Calculated properties

Q: What does HSE06 give for Au2HfAl (space group Fm-3m)?
A: The volume of the conventional unit cell (16 atoms) is 283.0 Å³ and the volume per atom is 17.69 Å³.

Q: What does PBEsol give for B3Ga3Sc (space group R3m, no. 160) (remark: doubtful)?
A: The unit cell volume (hexagonal axes) is 343.1 Å³ and the number of atoms in the cell is 21.